Simulation summary

XeIF7(110) (I4/m)/Lu2O3(100) (Ia-3), lattice match 2; r²SCAN+rVV10; interfacial work of separation 1.32 J/m^2; minimum atom–atom distance between film and substrate 1.81 Å; interface dipole barrier 3.54 eV
Mg3Se2S (No. 9), N_Se defect, 4a site at x = 0.38, y = 0.25, z = 0.63, growth conditions giving the lowest defect formation energy; r²SCAN+rVV10 with HSE06 band edges; ΔE_f(q = +2) with the Fermi energy at the VBM 3.06 eV; ΔE_f(q = +1) with the Fermi energy at the VBM 3.01 eV; ΔE_f(q = 0) with the Fermi energy at the VBM 2.56 eV; ΔE_f(q = -1) with the Fermi energy at the VBM 3.48 eV
C14H14BrN (P-1); r²SCAN+rVV10; atomic volume 9 Å3/atom
TiHfC (No. 59); r2SCAN; Fermi-level density of states 0.55 per eV per atom
In2La3Ca (No. 51); r2SCAN; shortest La–La distance 3.17 Å; minimum La–In interatomic distance 3.22 Å; shortest Ca–Ca distance 3.54 Å
InAgGeSe4 (No. 82), uniaxial ε_[001] = +1.5%, ε_⊥ = 0; HSE06; calculated energy band gap 1.9 eV [experiment: unstrained InAgGeSe4 (tetragonal): band gap 1.58 eV]
K2NaCoC6N6 (001) (No. 14), N-terminated, with K and C beneath; r2SCAN; change in distance of the outermost N atoms from the slab midplane on relaxation 0.04 Å
C4H4Li2O6 (Cc); r²SCAN+rVV10 and r²SCAN; maximum longitudinal piezoelectric stress coefficient 0.46 C m⁻²; effective d_33 along the optimum direction 4.7 pC/N; highest piezoelectric d constant for shear deformation 9.7 pC/N; absolute hydrostatic piezoelectric constant d_h 4.4 pC/N; maximum longitudinal piezoelectric voltage coefficient 126 mV m/N; square of the maximum thickness-mode electromechanical coupling factor 5.3 %
SnBaTeO6 (No. 163), at T = 300 K; r2SCAN; median heat-carrier MFP 30 nm; median group velocity of heat-carrying phonons 2.5 km s⁻¹; τ_median of heat-conducting phonons 12 ps
Au6Mg3Sr2 (No. 167); r2SCAN; Drude plasma frequency 3.74 eV; RMS Fermi velocity 5.78 ×10⁵ m/s; resistivity–mean free path product (ρλ) 21.6 ×10⁻¹⁶ Ω m²; lowest Drude plasma frequency 3.61 eV; maximum plasma frequency 3.97 eV; resistivity × MFP along the best axis 19.9 ×10⁻¹⁶ Ω m²
AlPd6Fe2 (No. 69); r2SCAN; ⟨V_Bader⟩(Fe) 10.2 Å3; ⟨V_Bader⟩(Pd) 17.2 Å3; ⟨V_Bader⟩(Al) 5.7 Å3
AuRbBrCl2 (No. 12); r²SCAN+rVV10; ΔE_hull 10 meV/atom; cohesive energy of the solid 2.90 eV per atom; ρ_calc 4.82 g/cm³; energy of formation including the spin-orbit interaction -1.148 eV per atom